Calculated properties

La₂AuSb₄ (space group P4̄m2) by r2SCAN+rVV10 => E_above_hull 22 meV/atom, cohesive energy per atom 4.29 eV atom⁻¹, DOS(EF) 0.43 per eV per atom, unrenormalized Sommerfeld coefficient γ0 7.07 mJ/(mol K²), theoretical density 7.91 g/cm^3, SOC-corrected formation energy -0.955 eV atom⁻¹
Y₅Pd₂Au (space group I4/mcm) by DFT-r2SCAN => E_above_hull 37 meV/atom, cohesive energy per atom 4.72 eV atom⁻¹, DOS(EF) 0.86 per eV per atom, unrenormalized Sommerfeld coefficient γ0 16.16 mJ/(mol K²), theoretical density 7.12 g/cm^3, SOC-corrected formation energy -0.705 eV atom⁻¹
Y6BiAs5 (space group C2/m) by r2SCAN+rVV10 => E_above_hull 28 meV/atom, cohesive energy per atom 5.35 eV atom⁻¹, DOS(EF) 0.10 per eV per atom, unrenormalized Sommerfeld coefficient γ0 2.8 mJ/(mol K²), theoretical density 6.06 g/cm^3, SOC-corrected formation energy -1.687 eV atom⁻¹
CaNiSn (space group P4/nmm), ε_[001] = -2%, uniaxial by PBEsol+DMFT => Sommerfeld coefficient γ 6.420 mJ/(mol K²)